DFT results

Within r2SCAN+rVV10, EuHgSnS4 in Ama2 is found to have a volume of 25 Å³/atom.